Calculated properties

| Formula | Symmetry | Theory | Result |
|---|---|---|---|
| B2Ir | Pmmn, no. 59 | r²SCAN | energy above the ground-state hull 59 meV per atom; cohesive energy (E_coh) 6.62 eV atom⁻¹; D(EF) 0.26 per eV per atom; bare electronic specific heat coefficient γ 1.83 mJ/(mol K²); theoretical density 12.43 g/cc; E_form (SOC) -0.110 eV atom⁻¹ |
| AgGe3La2Ni4 | P-4m2, no. 115 | r²SCAN | energy above the ground-state hull 39 meV per atom; cohesive energy (E_coh) 4.65 eV atom⁻¹; D(EF) 0.68 per eV per atom; bare electronic specific heat coefficient γ 16.0 mJ/(mol K²); theoretical density 7.98 g/cc |
| LaPt2Sc | Amm2, no. 38 | r²SCAN | energy above the ground-state hull 101 meV per atom; cohesive energy (E_coh) 6.03 eV atom⁻¹; D(EF) 0.63 per eV per atom; bare electronic specific heat coefficient γ 5.96 mJ/(mol K²); theoretical density 10.84 g/cc; E_form (SOC) -1.163 eV atom⁻¹ |
| CoLa8Mn7O24 | Pm-3m, no. 221 | r²SCAN+U | energy above the ground-state hull 55 meV per atom; D(EF) 0.08 per eV per atom; bare electronic specific heat coefficient γ 7.2 mJ/(mol K²); theoretical density 6.84 g/cc |
| Cs4Np3S8V | R-3m, no. 166 | r²SCAN+rVV10 | energy above the ground-state hull 45 meV per atom; cohesive energy (E_coh) 4.72 eV atom⁻¹; D(EF) 0.21 per eV per atom; bare electronic specific heat coefficient γ 7.8 mJ/(mol K²); theoretical density 5.67 g/cc; E_form (SOC) -1.731 eV atom⁻¹ |
| Ca5GeZn4 | P4/mmm, no. 123 | r²SCAN | energy above the ground-state hull 109 meV per atom; cohesive energy (E_coh) 2.32 eV atom⁻¹; D(EF) 0.59 per eV per atom; bare electronic specific heat coefficient γ 13.9 mJ/(mol K²); theoretical density 3.67 g/cc |
| CoPtV2 | P4/mmm, no. 123 | r²SCAN | energy above the ground-state hull 78 meV per atom; cohesive energy (E_coh) 5.28 eV atom⁻¹; D(EF) 0.81 per eV per atom; bare electronic specific heat coefficient γ 7.60 mJ/(mol K²); theoretical density 11.35 g/cc; E_form (SOC) -0.336 eV atom⁻¹ |
| Fe2Ni4Al27 | P1 | r²SCAN | energy above the ground-state hull 2 meV per atom; cohesive energy (E_coh) 4.04 eV atom⁻¹; D(EF) 0.24 per eV per atom; bare electronic specific heat coefficient γ 19.1 mJ/(mol K²); theoretical density 3.64 g/cc |
| PSc2Te | P6_3/mmc, no. 194 | r²SCAN | energy above the ground-state hull 0.0 meV per atom; cohesive energy (E_coh) 5.04 eV atom⁻¹; D(EF) 0.50 per eV per atom; bare electronic specific heat coefficient γ 4.72 mJ/(mol K²); theoretical density 4.73 g/cc; E_form (SOC) -1.611 eV atom⁻¹ |
| Al2FeTi | P4/mmm, no. 123 | r²SCAN | energy above the ground-state hull 68 meV per atom; cohesive energy (E_coh) 4.45 eV atom⁻¹; D(EF) 0.67 per eV per atom; bare electronic specific heat coefficient γ 6.32 mJ/(mol K²); theoretical density 4.54 g/cc |
| Cu3Co4ZrO12 | Immm | r²SCAN+U | energy above the ground-state hull 94 meV per atom; D(EF) 0.07 per eV per atom; bare electronic specific heat coefficient γ 3.6 mJ/(mol K²); theoretical density 6.62 g/cc |
| Cu4Ga2Sr3 | C2/m, no. 12 | r²SCAN | energy above the ground-state hull 17 meV per atom; cohesive energy (E_coh) 3.20 eV atom⁻¹; D(EF) 0.45 per eV per atom; bare electronic specific heat coefficient γ 9.45 mJ/(mol K²); theoretical density 5.47 g/cc |